{"compound": "Rb3Pb2US6", "space_group": "C2/m, no. 12", "method": "r²SCAN+rVV10", "energy above the convex hull [meV/atom]": 0.0, "cohesive energy E_c [eV per atom]": 4.11, "crystal density [g cm⁻³]": 5.28, "E_form (SOC) [eV per atom]": -1.307}
{"compound": "Zn3HfSe2Br6", "space_group": "P21/c", "method": "PET-OMat-S (machine-learned potential)", "bulk modulus [GPa]": 18}
{"compound": "CuGeF6", "space_group": "P-1, no. 2", "system": "absolute temperature 300 K", "method": "r2SCAN", "third-order force as a percentage of the second-order force for classical thermal displacements": 17, "percentage share of four-phonon interactions in the scattering of heat-conducting phonons": 12, "wave-like tunneling share of κ_L in percent": 7}
{"compound": "YNbRu2", "space_group": "P4/mmm, no. 123", "method": "r2SCAN", "ε_2 at 0.5 eV excluding the intraband (Drude) term": 53, "ε_2 at 0.75 eV excluding the intraband (Drude) term": 41, "ε_2 at 1 eV excluding the intraband (Drude) term": 28, "ε_2 at 1.25 eV excluding the intraband (Drude) term": 25, "ε_2 at 1.5 eV excluding the intraband (Drude) term": 25, "ε_2 at 2 eV excluding the intraband (Drude) term": 28}
{"compound": "C10H4N2S2", "space_group": "P-1, no. 2", "system": "at 4 GPa", "method": "r²SCAN+D3(BJ)", "lowest zone-center optical phonon frequency (negative if imaginary) [cm-1]": 73.30}
{"compound": "TiAl4", "space_group": "R-3m, no. 166", "method": "optB88-vdW", "volume per atom [Å3/atom]": 16.8}
{"compound": "NiCo5O12", "space_group": "P-1, no. 2", "method": "r²SCAN+U+rVV10", "elastic constant C45 [GPa]": -0.5, "elastic constant C46 [GPa]": -4.7, "elastic constant C56 [GPa]": -0.3}
{"compound": "La2O2Te (lanthanum oxytelluride)", "space_group": "I4/mmm, no. 139", "system": "tellurium antisite on the oxygen site", "method": "r²SCAN with HSE06 band edges", "(+/0) level relative to the valence band maximum [eV]": 0.31, "(+/0) level's depth below the conduction band minimum [eV]": 2.47}
{"compound": "C6H8CoO4", "space_group": "P2/c, no. 13", "method": "r²SCAN+rVV10", "bulk modulus [GPa]": 21}
{"compound": "ZrCuSn2", "space_group": "P4/nmm", "method": "r2SCAN", "electric field gradient V_zz at Zr [×10²¹ V/m²]": -2.42, "η_Q(Zr)": 0.00, "unsigned quadrupole coupling constant (QCC) of Zr [MHz]": 10.3, "highest ν_NQR(Zr) [MHz]": 3.09, "electric field gradient V_zz at Cu [×10²¹ V/m²]": -0.19, "η_Q(Cu)": 0.00}
{"compound": "Sr2PdAu4Ge3", "space_group": "P-4m2", "method": "r2SCAN", "unscreened free-carrier plasma energy ħω_p [eV]": 4.48, "minimum principal-axis bare plasma energy ħω_p,min [eV]": 3.19, "lowest-energy plasmon [eV]": 12.53, "−Re(ε)/Im(ε) at a wavelength of 633 nm": 0.05, "opaque-surface solar absorptance α_sol [%]": 40, "light transmittance τ_v of a 10 nm layer [%]": 27}
{"compound": "MgHfN2", "space_group": "Pnma, no. 62", "system": "absolute temperature 600 K", "method": "r2SCAN", "lattice thermal conductivity (k_L) [W/m-K]": 10, "isotopically pure lattice thermal conductivity [W/m-K]": 10, "polycrystalline lattice thermal conductivity (100 nm grain size) [W/m-K]": 5.7, "thermal diffusivity due to phonons [mm²/s]": 3.5, "constant-volume heat capacity [MJ/(m³ K)]": 2.93, "mode-heat-capacity-weighted average anharmonic linewidth as a percentage of frequency": 2.4}
{"compound": "BaCdAs2O7", "space_group": "P-1", "method": "r2SCAN", "elastic constant C11 [GPa]": 144, "elastic constant C12 [GPa]": 41.2, "elastic constant C13 [GPa]": 51.0, "elastic constant C22 [GPa]": 116, "elastic constant C23 [GPa]": 33.0, "elastic constant C33 [GPa]": 97.7}
{"compound": "Tl4OBrCl", "space_group": "P2_1/m, no. 11", "method": "r²SCAN+rVV10", "calculated energy band gap [eV]": 2.27}
{"compound": "Sc4Ga3Si", "space_group": "Pmm2, no. 25", "system": "indium-on-silicon substitution, 1/4 substitution", "method": "r2SCAN", "unit-cell parameter a [Å]": 3.846, "lattice parameter b [Å]": 4.059, "lattice constant c [Å]": 10.16, "mean distance between the dopant and its 9 nearest neighbours [Å]": 2.904, "change in cell volume per atom [%]": 1.941}
{"compound": "ErIrGe", "space_group": "Pnma, no. 62", "method": "r2SCAN", "real part of the dielectric constant at a wavelength of 633 nm": 6.1, "ε_2 at 633 nm": 13}